r²SCAN run on InSnSeCl [Pmn21] finished: electron effective mass = 0.23 m₀